Calculated properties

formula	space group	case	theory	remark	result	experiment
ordered Mg₀.₇₅Cd₀.₂₅Te	P4̄3m, No. 215	at 1 GPa	DFT-PBEsol	-	minimum optical phonon frequency ω_min at the Γ point (imaginary modes negative) 36.73 cm⁻¹; direction-averaged lattice contribution to the thermal conductivity at 300 K 4.524 W/m·K; isotropic average of the lattice thermal conductivity tensor at 300 K in the absence of isotopic disorder 4.600 W/m·K	-
Cu₃InO₆	Cmmm, No. 65	-	DFT-r2SCAN	-	computed band gap 0.46 eV	-
Cr₂TiO₄	I4₁/amd, No. 141	-	DFT-HSE06	-	computed min. direct gap 2.94 eV	-
CuMnP₂O₇	C2, No. 5	-	r2SCAN+U	elastically unstable	elastic constant C11 169 GPa; elastic constant C12 67.3 GPa; elastic constant C13 83.5 GPa; elastic constant C22 228 GPa; elastic constant C23 125 GPa; elastic constant C33 195 GPa	-
Hf₆Ge₂N	P3̄1m, No. 162	-	DFT-r2SCAN	-	computed band gap 0.00 eV	-
ordered Hg₀.₂₅Zn₀.₇₅Se	P4̄3m, No. 215	-	optB86b-vdW	-	minimum optical phonon frequency ω_min at the Γ point (imaginary modes negative) 32.17 cm⁻¹	-
ordered CuHg₂AlTe₁.₅Se₂.₅	Pm, No. 6	-	DFT-PBEsol	-	cell volume per atom 26.9 Å³/atom	-
Ag2In2GeO6	C2/m	F substituting for O (4-fold site), 1 in 18	DFT-r2SCAN	-	substitution energy E_sub -0.36 eV	-
SrV₁₀O₁₅	Cmce, No. 64	-	PBEsol+SOC	-	magnetization M 0.23 Bohr magnetons per atom	-
LuAgTe₂	P3m1, No. 156	-	r2SCANh	-	high-frequency dielectric constant 7.92; lowest optical phonon frequency at Γ 51 cm⁻¹; max. Gamma-point phonon frequency (incl. LO/TO splitting) 174 cm⁻¹	-
BaTeF	C2/m	-	r2SCAN+rVV10	-	principal EFG component V_zz at the Ba site 7.65 ×10²¹ V/m²; EFG asymmetry (Ba) 0.70; magnitude of the Ba quadrupole coupling constant 43.6 MHz; highest Ba NQR frequency 23.5 MHz; principal EFG component V_zz at the Te site 84.9 ×10²¹ V/m²; EFG asymmetry (Te) 0.12	-
manganese metasilicate clinopyroxene	-	-	MS2, Reuss's bound, as under hydrostatic pressure	-	incompressibility 82 GPa	bulk modulus 102 GPa (clinopyroxene P21/c)
HfSnO₄	I4₁md, No. 109	T/K = 300	DFT-r2SCAN	-	phonon thermal conductivity in the a direction inside one 100 nm grain 10 W/m·K; intragranular κ_lat along the b axis (grain size 100 nm) 10 W/m·K; lattice thermal conductivity along the c axis within a single 100 nm grain 14 W/m·K	-
Cs2MgVCl6	P-3m1	-	r2SCAN+U+rVV10	-	hole effective mass in the ab plane 26 m₀	-
Ti₄TaCo	Cmmm, No. 65	-	DFT-r2SCAN	-	Fermi-level DOS including spin-orbit effects 1.01 per eV per atom; cohesion energy calculated with SO coupling 5.17 eV per atom	-
K₃NpZr₂S₆	C2/m, No. 12	-	DFT-r2SCAN	-	magnetization M 0.00 Bohr magnetons per atom	-